r2SCAN + spin-orbit coupling gives monoclinic Sr3Os2O10 in C2/m, monoclinic a valence spin splitting of 0.00 meV, a valence spin splitting coefficient α of 0.00 eV Å, a conduction spin splitting of 0.00 meV and a conduction spin splitting coefficient α of 0.00 eV Å.
r2SCAN + spin-orbit coupling gives Al2Te2BrCl in Cm a valence spin splitting of 0.00 meV, a valence spin splitting coefficient α of 0.09 eV Å and a conduction spin splitting of 0.00 meV.
r2SCAN + spin-orbit coupling gives anosovite-type tantalum(V) nitride a valence spin splitting of 0.00 meV, a valence spin splitting coefficient α of 0.00 eV Å, a conduction spin splitting of 0.00 meV and a conduction spin splitting coefficient α of 0.00 eV Å.
r2SCAN + spin-orbit coupling predicts that monoclinic C8H20I4N2O2Pb in C2/c, monoclinic has a valence spin splitting of 0.00 meV, a valence spin splitting coefficient α of 0.00 eV Å, a conduction spin splitting of 0.00 meV and a conduction spin splitting coefficient α of 0.00 eV Å.
r2SCAN + spin-orbit coupling predicts that orthorhombic Ge2SiS6 in Ibam, orthorhombic has a valence spin splitting of 0.00 meV, a valence spin splitting coefficient α of 0.00 eV Å, a conduction spin splitting of 0.00 meV and a conduction spin splitting coefficient α of 0.00 eV Å.
r2SCAN + spin-orbit coupling predicts that monoclinic zinc tellurite in P21/c, monoclinic has a valence spin splitting of 0.00 meV, a valence spin splitting coefficient α of 0.00 eV Å, a conduction spin splitting of 0.00 meV and a conduction spin splitting coefficient α of 0.00 eV Å.
r2SCAN + spin-orbit coupling gives Sr2CeN2Cl2 in I4/mmm a valence spin splitting of 0.00 meV, a valence spin splitting coefficient α of 0.00 eV Å, a conduction spin splitting of 0.00 meV and a conduction spin splitting coefficient α of 0.00 eV Å.
r2SCAN + spin-orbit coupling predicts that cubic K6O(PO4)Cl in F-43m, cubic has a valence spin splitting of 0.00 meV and a conduction spin splitting of 0.00 meV.
r2SCAN + spin-orbit coupling predicts that Na6SbO5I in F-43m has a valence spin splitting of 23 meV and a conduction spin splitting of 0.00 meV.
r2SCAN + spin-orbit coupling gives trigonal CsNaZrCl6 in P-31c, trigonal a valence spin splitting of 0.00 meV, a valence spin splitting coefficient α of 0.00 eV Å, a conduction spin splitting of 0.00 meV and a conduction spin splitting coefficient α of 0.00 eV Å.
r2SCAN + spin-orbit coupling gives LiScPdSn in F-43m a valence spin splitting of 2 meV, a conduction spin splitting of 0.00 meV and a conduction spin splitting coefficient α of 0.12 eV Å.
r2SCAN + spin-orbit coupling gives monoclinic CaZn2(AsO4)2·4H2O in Pc, monoclinic a valence spin splitting of 0.00 meV and a conduction spin splitting of 0.00 meV.
r2SCAN + spin-orbit coupling gives hexagonal Na2TcH9 in P-62m, hexagonal a valence spin splitting of 0.00 meV and a conduction spin splitting of 0.00 meV.
r2SCAN + spin-orbit coupling predicts that triclinic KSbBrF3 in P-1, triclinic has a valence spin splitting of 0.00 meV, a valence spin splitting coefficient α of 0.00 eV Å, a conduction spin splitting of 0.00 meV and a conduction spin splitting coefficient α of 0.00 eV Å.
r2SCAN + spin-orbit coupling predicts that orthorhombic In3PTe3 in Pmn21, orthorhombic has a valence spin splitting of 19 meV, a valence spin splitting coefficient α of 0.86 eV Å, a conduction spin splitting of 15 meV and a conduction spin splitting coefficient α of 0.99 eV Å.
r2SCAN + spin-orbit coupling predicts that monoclinic calcium magnesium metasilicate in C2/c, monoclinic has a valence spin splitting of 0.00 meV, a valence spin splitting coefficient α of 0.00 eV Å, a conduction spin splitting of 0.00 meV and a conduction spin splitting coefficient α of 0.00 eV Å.
r2SCAN + spin-orbit coupling gives trigonal Cs2Tl4O7 in P-31m, trigonal a valence spin splitting of 0.00 meV, a valence spin splitting coefficient α of 0.00 eV Å, a conduction spin splitting of 0.00 meV and a conduction spin splitting coefficient α of 0.00 eV Å.
r2SCAN + spin-orbit coupling predicts that monoclinic PbTcO4F in C2/m, monoclinic has a valence spin splitting of 0.00 meV, a valence spin splitting coefficient α of 0.00 eV Å, a conduction spin splitting of 0.00 meV and a conduction spin splitting coefficient α of 0.00 eV Å.
r2SCAN + spin-orbit coupling gives LaMoO4F in C2/m a valence spin splitting of 0.00 meV, a valence spin splitting coefficient α of 0.00 eV Å, a conduction spin splitting of 0.00 meV and a conduction spin splitting coefficient α of 0.00 eV Å.
r2SCAN + spin-orbit coupling gives Bi2OSF2 in Pmc21 a valence spin splitting of 10 meV and a conduction spin splitting of 330 meV.
r2SCAN + spin-orbit coupling gives monoclinic La2(CN2)3 in C2/m, monoclinic a valence spin splitting of 0.00 meV, a valence spin splitting coefficient α of 0.00 eV Å, a conduction spin splitting of 0.00 meV and a conduction spin splitting coefficient α of 0.00 eV Å.
r2SCAN + spin-orbit coupling gives monoclinic Ca2ZnMoO6 in P21/c, monoclinic a valence spin splitting of 0.00 meV, a valence spin splitting coefficient α of 0.00 eV Å, a conduction spin splitting of 0.00 meV and a conduction spin splitting coefficient α of 0.00 eV Å.
r2SCAN + spin-orbit coupling gives trigonal LaSc(AsO4)2 in P-3m1, trigonal a valence spin splitting of 0.00 meV, a valence spin splitting coefficient α of 0.00 eV Å, a conduction spin splitting of 0.00 meV and a conduction spin splitting coefficient α of 0.00 eV Å.
r2SCAN + spin-orbit coupling predicts that hemimorphite (Zn4Si2O7(OH)2·H2O) has a valence spin splitting of 0.00 meV and a conduction spin splitting of 0.00 meV.
r2SCAN + spin-orbit coupling predicts that rhombohedral Sr3LaTa3O12 in R3m, rhombohedral has a valence spin splitting of 0.00 meV, a conduction spin splitting of 0.00 meV and a conduction spin splitting coefficient α of 0.09 eV Å.
r2SCAN + spin-orbit coupling predicts that minyulite (KAl2(PO4)2F·4H2O) has a valence spin splitting of 0.00 meV and a conduction spin splitting of 0.00 meV.
r2SCAN + spin-orbit coupling gives rhombohedral Sr2Mg(BO3)2 in R-3m, rhombohedral a valence spin splitting of 0.00 meV, a valence spin splitting coefficient α of 0.00 eV Å, a conduction spin splitting of 0.00 meV and a conduction spin splitting coefficient α of 0.00 eV Å.
r2SCAN + spin-orbit coupling predicts that parahopeite (Zn3(PO4)2·4H2O) has a valence spin splitting of 0.00 meV, a valence spin splitting coefficient α of 0.00 eV Å, a conduction spin splitting of 0.00 meV and a conduction spin splitting coefficient α of 0.00 eV Å.
r2SCAN + spin-orbit coupling gives orthorhombic K2NaAlP2 in Ibam, orthorhombic a valence spin splitting of 0.00 meV, a valence spin splitting coefficient α of 0.00 eV Å, a conduction spin splitting of 0.00 meV and a conduction spin splitting coefficient α of 0.00 eV Å.
r2SCAN + spin-orbit coupling predicts that C23H14O3 in P-1 has a valence spin splitting of 0.00 meV, a valence spin splitting coefficient α of 0.00 eV Å, a conduction spin splitting of 0.00 meV and a conduction spin splitting coefficient α of 0.00 eV Å.
r2SCAN + spin-orbit coupling gives C14H16O3S in P-1 a valence spin splitting of 0.00 meV, a valence spin splitting coefficient α of 0.00 eV Å, a conduction spin splitting of 0.00 meV and a conduction spin splitting coefficient α of 0.00 eV Å.
r2SCAN + spin-orbit coupling predicts that Cs3PaSe8 in I-42m has a valence spin splitting of 0.00 meV, a conduction spin splitting of 17 meV and a conduction spin splitting coefficient α of 0.09 eV Å.